Compound; Space group; Case; Method; Result
LiRuF6; R-3; -; r²SCAN; gravimetric heat capacity at constant volume (298 K) 0.719 J g⁻¹ K⁻¹
C13H10N2O; P21; -; r2SCAN+rVV10; electron effective mass m* 3.80 m_0
CdCN2; R-3m; under biaxial strain of +0.8% in the (11-20) plane; r²SCAN; calculated E_g (direct) 2.738 eV
pseudocubic Si3P4; P-43m; -; r²SCAN; "mass per unit volume 2.63 g/cm^3; E_hull (compound itself excluded from the hull) 31 meV per atom; cohesive energy (E_coh) 4.08 eV/atom"
BeMoO4; F-43m; window: 700 1400; PBEsol; "frequency of the most intense Raman mode in the 700–1400 cm⁻¹ range 1044 cm^-1; differential Raman cross-section per unit volume of the most intense peak between 700 and 1400 cm⁻¹ 316.0 10⁻⁹ per cm and steradian; total Raman dS/dΩ (non-LO modes, 700–1400 cm⁻¹) 399.3 10⁻⁹ per cm and steradian; peak area of the strongest Raman mode in the 700–1400 cm⁻¹ region normalized to the area of the entire spectrum 55 %; maximum zone-center phonon frequency without the nonanalytic correction 1044 cm^-1"
C2H3N3O5SZn2; Pnma; -; r2SCAN+rVV10; "elastic stiffness C44 31.1 GPa; elastic stiffness C55 11.3 GPa; elastic stiffness C66 19.0 GPa"
antifluorite Na2S; -; -; derived from diffusion Monte Carlo on cohesion (with LDA's fixed nodes) and from the RPA on formation and cohesion (on r2SCAN's orbitals); cohesive energy missed by the RPA 0.10 eV/atom
Cs2Rb3AgO2Te; Pmm2; -; r²SCAN; "mass per unit volume 4.015 g/cm^3; mean NN distance 2.697 angstrom; unit cell dimension a 5.677 angstrom; unit cell dimension b 5.826 angstrom; c-axis length 9.876 angstrom; Cs–neighbour distance averaged over the 2 closest atoms 2.930 angstrom"